Simulation summary

Calculations on Mg₃Ti₉O₂₀ (#1) with r²SCAN+U yield a compression modulus of 175 GPa.
With DFT (r2SCAN), we obtain for ZnIn (#194) a compression modulus of 55 GPa.
Calculations on a neutral Pt vacancy in PtAs2 (Pa-3) (Pt-rich) with DFT (r2SCAN) yield an E_form of 5.2 eV.
With DFT (r2SCAN), we obtain for Fr2KZnF6 (Fm-3m) a mean atomic volume of 19 A^3/atom.
With hybrid DFT (HSE06), we obtain for Al on the Si site complexed with Y on the Hf site in hafnon (HfSiO₄) an ε(−1/−2) − E_v of 1.22 eV and an E_c − ε(−1/−2) of 6.02 eV.
Calculations on HfCu4Al (F-43m) with DFT (PBEsol) yield a mean atomic volume of 13 A^3/atom.
Calculations on TeSe₂ (#166) with r²SCAN+rVV10 yield a number of 5s electrons per tellurium atom in filled states of 2.0, a band center ε_5s − E_VBM of occupied Te states of -11.52 eV, a number of 5p electrons per tellurium atom in filled states of 3.2, a number of 4p electrons per selenium atom in filled states of 4.4 and a band center ε_4p − E_VBM of occupied Se states of -2.59 eV.
Calculations on Ca2MgV2O8·2H2O (P-1) with r²SCAN + SOC yield a r²SCAN energy gap with spin-orbit interaction of 4.10 eV.